DFT results

[r2SCAN meta-GGA] MoVC [P3m1]: lowest optical-branch frequency at the BZ center (negative for an imaginary mode) = 217.6 1/cm, basal-plane ρ_e-ph at 300 K = 14.06 μΩ-cm, phonon-limited electrical resistivity ρ_c at 300 K = 10.35 μΩ-cm, e-ph coupling constant = 0.341, electronic MFP λ_e (T = 300 K) = 7.845 nm